Computed values

[r2SCAN] Ba3GeTe (Pnma): magnetic moment = 0.00 μB/formula unit
[r2SCAN+rVV10] K2Ni9In7Sb4 (#166): magnetic moment = 0.00 μB/formula unit